Simulation summary

DFT-PBE run on MnFe2Ni (Pmmm) (remark: doubtful) finished: unit cell volume = 45.15 Å³, number of atoms in the cell = 4
r2SCAN+rVV10 run on Bi7PtSb24Se48 (P1) finished: unit cell volume = 2267 Å³, number of formula units Z = 1, volume per atom = 28.34 Å³
r2SCAN+SOC run on In7Sn5 (Pmm2) finished: unit cell volume (12 atoms) = 323.1 Å³
DFT-r2SCAN run on Zr6MnP2 (P-62m) finished: unit cell volume = 171.3 Å³, number of atoms in the cell = 9, volume per atom = 19.03 Å³